{"formula": "CrBrCl2", "sg": "C2/m, monoclinic", "xc": "the RPA on the spins' coupling (on r²SCAN+U's orbitals)", "remark": "too small to rank the orders", "lead of parallel spins by the RPA [meV per magnetic atom]": 0.0}